Simulation summary

hafnium pyrophosphate (space group Pnnm, no. 58) | r2SCAN meta-GGA | volume of the unit cell (Z = 2): 309.4 Å³ | volume per atom: 15.47 Å³
K₂TeSe₂ (space group Immm, no. 71) | r2SCAN+rVV10 | conventional cell volume: 304.3 Å³ | number of formula units Z: 2
SrNi₂Ge₂ (space group P4/nmm, no. 129) | r2SCAN meta-GGA | volume of the conventional unit cell: 172.4 Å³ | number of formula units Z: 2 | volume per atom: 17.24 Å³
Ti5Ag3Ga2 (space group P3m1) | DFT (PBEsol) | unit-cell volume (Z = 1): 163.8 Å³ | volume per atom: 16.38 Å³
Ca₂Cu(Te₂O₄F₂)(TeO₃)₂ (space group P-1, no. 2) | r2SCAN+U | unit cell volume: 312.4 Å³ | number of atoms in the cell: 19
ordered AlP₀.₅Sb₀.₅ (space group R3m, no. 160) | PET-MAD-S 1.6+D3(BJ) (machine-learned potential) | unit-cell volume (hexagonal axes): 293.1 Å³ | number of atoms in the cell: 12 | volume per atom: 24.43 Å³
Sc₂HfZn (space group P4/mmm, no. 123) | rev-vdW-DF2 | unit cell volume: 82.60 Å³ | number of atoms in the cell: 4
SnMgSe₂ (space group P6₃mc, no. 186) | BEEF-vdW | volume of the conventional unit cell: 240.0 Å³ | number of atoms in the cell: 8 | volume per atom: 30.00 Å³
Rb₂CuTaSe₄ (space group Fddd, no. 70) | r2SCAN meta-GGA | volume of the unit cell (64 atoms): 2015 Å³ | volume per atom: 31.49 Å³
Ga₂SbS₄ (space group I4/m, no. 87) | GAM | cell volume V (Z = 2): 379.4 Å³ | volume per atom: 27.10 Å³
iron orthotitanate (space group I4₁/a, no. 88) | r2SCAN+U | cell volume: 311.9 Å³ | number of formula units Z: 4
Sn₄Ge₃Pb₃ (space group Imm2, no. 44) | DFT (PBEsol) | unit cell volume: 671.3 Å³ | number of atoms in the cell: 20
La₂PtS (space group R-3m, no. 166) | DFT (PBEsol) | unit cell volume (hexagonal axes): 311.6 Å³ | number of atoms in the cell: 12
antifluorite rubidium telluride (space group Fm-3m, no. 225) | DFT (PBE) | cell volume V: 636.2 Å³ | number of atoms in the cell: 12
rock-salt HfC (space group Fm-3m) | DFT (PBEsol) | cell volume V (Z = 4): 98.51 Å³ | volume per atom: 12.31 Å³
HfZrC (space group R3m, no. 160) | PET-OMAD-S (machine-learned potential) | unit cell volume (hexagonal axes, Z = 3): 148.9 Å³